Calculated properties

Task: estimate the r2SCAN meta-GGA result for SrMg2Cd4 (I4/mmm).
Answer: Bader partial charge averaged over Sr sites 1.33 e, Bader partial charge averaged over Mg sites 1.41 e and Bader partial charge averaged over Cd sites -1.04 e

Q: What does r2SCAN+U give for MnIn(BF4)2 (P-3m1)?
A: The Bader partial charge averaged over Mn sites is 1.41 e, the Bader partial charge averaged over In sites is 0.50 e, the Bader partial charge averaged over B sites is 2.52 e and the Bader partial charge averaged over F sites is -0.87 e.

Task: estimate the r2SCAN meta-GGA result for KCuTiTeSeS (P2_1/m).
Answer: Bader partial charge averaged over K sites 0.81 e, Bader partial charge averaged over Cu sites 0.31 e, Bader partial charge averaged over Ti sites 1.72 e, Bader partial charge averaged over Te sites -0.79 e, Bader partial charge averaged over Se sites -0.92 e and Bader partial charge averaged over S sites -1.14 e

Q: What does r2SCAN meta-GGA give for LaAgSn (P6_3/mmc)?
A: The Bader partial charge averaged over La sites is 1.54 e, the Bader partial charge averaged over Ag sites is -0.63 e and the Bader partial charge averaged over Sn sites is -0.91 e.

Q: What does r2SCAN meta-GGA give for AgIrF5 (C2/c)?
A: The Bader partial charge averaged over Ag sites is 0.90 e, the Bader partial charge averaged over Ir sites is 2.15 e and the Bader partial charge averaged over F sites is -0.61 e.

Q: What does r2SCAN meta-GGA give for CeMg2P2 (P-3m1)?
A: The Bader partial charge averaged over Ce sites is 1.50 e, the Bader partial charge averaged over Mg sites is 1.60 e and the Bader partial charge averaged over P sites is -2.35 e.

Task: estimate the r2SCAN+rVV10 result for C14H13NO7 (P2_1).
Answer: Bader partial charge averaged over C sites 0.39 e, Bader partial charge averaged over H sites 0.09 e, Bader partial charge averaged over O sites -0.99 e and Bader partial charge averaged over N sites 0.36 e

Q: What does r2SCAN meta-GGA give for Nb2Si (I4/mcm)?
A: The Bader partial charge averaged over Nb sites is 0.65 e and the Bader partial charge averaged over Si sites is -1.30 e.

Q: What does r2SCAN+U+rVV10 give for RbBiCuCl6 (C2)?
A: The Bader partial charge averaged over Rb sites is 0.89 e, the Bader partial charge averaged over Bi sites is 1.76 e, the Bader partial charge averaged over Cu sites is 1.04 e and the Bader partial charge averaged over Cl sites is -0.61 e.

Task: estimate the r2SCAN+U result for Sr6Ti3MoO14 (Pmm2).
Answer: Bader partial charge averaged over Sr sites 1.61 e, Bader partial charge averaged over Ti sites 2.37 e, Bader partial charge averaged over Mo sites 2.32 e and Bader partial charge averaged over O sites -1.36 e

Task: estimate the r2SCAN meta-GGA result for rhenium monosilicide (ReSi) (P2_13).
Answer: Bader partial charge averaged over Re sites -0.46 e and Bader partial charge averaged over Si sites 0.46 e

Task: estimate the r2SCAN meta-GGA result for Ca2Zn4Ge3Si (P-4m2).
Answer: Bader partial charge averaged over Ca sites 1.42 e, Bader partial charge averaged over Zn sites 0.06 e, Bader partial charge averaged over Ge sites -0.85 e and Bader partial charge averaged over Si sites -0.51 e

Task: estimate the r2SCAN meta-GGA result for CsAuI4O12 (P-1).
Answer: Bader partial charge averaged over Cs sites 0.92 e, Bader partial charge averaged over Au sites 1.27 e, Bader partial charge averaged over I sites 2.69 e and Bader partial charge averaged over O sites -1.08 e

Task: estimate the r2SCAN+rVV10 result for AcH2Br (P-3m1).
Answer: Bader partial charge averaged over Ac sites 2.06 e, Bader partial charge averaged over H sites -0.67 e and Bader partial charge averaged over Br sites -0.71 e

Task: estimate the r2SCAN+rVV10 result for Rb2KPaCl8 (P2/m).
Answer: Bader partial charge averaged over Rb sites 0.87 e, Bader partial charge averaged over K sites 0.89 e, Bader partial charge averaged over Pa sites 2.67 e and Bader partial charge averaged over Cl sites -0.66 e

Q: What does r2SCAN+rVV10 give for In4BiTe2 (C2/m)?
A: The Bader partial charge averaged over In sites is 0.45 e, the Bader partial charge averaged over Bi sites is -0.43 e and the Bader partial charge averaged over Te sites is -0.68 e.